| formula | space group | functional | result |
|---|---|---|---|
| NiPrC2 | Amm2 | PBEsol | volume of the conventional unit cell 100.4 Å³; number of atoms in the cell 8; volume per atom 12.55 Å³ |
| Cu3Ni2RhO6 | C2/m | r2SCAN+U | volume of the conventional unit cell (24 atoms) 265.7 Å³; volume per atom 11.07 Å³ |
| MoTaSe4 | P2/m | rev-vdW-DF2 | volume of the conventional unit cell (6 atoms) 126.3 Å³; volume per atom 21.04 Å³ |
| Ga5Cr3Sr | Pnma | r²SCAN | volume of the conventional unit cell (Z = 4) 662.8 Å³ |
| GaAg2SbSe4 | Cmme | PET-MAD-S 1.6 (machine-learned potential) | volume of the conventional unit cell (Z = 4) 713.9 Å³ |
| GaHf2In3Pd6 | Cmmm | HSE12s | volume of the conventional unit cell 415.8 Å³; number of formula units Z 2 |
| Ga2RhRu | Fm-3m | r²SCAN | volume of the conventional unit cell (Z = 4) 215.0 Å³ |
| OsCd16Hg15O16Se16 | P1 | r²SCAN | volume of the conventional unit cell (64 atoms) 1373 Å³ |